Simulation summary

1. C5H8O5 (#5): r2SCAN+rVV10 ferroelectric switching barrier (upper bound) 387 meV per atom, intrinsic coercive field E_c (upper bound) 53.7 MV/cm, E_nonpolar − E_polar 387 meV per atom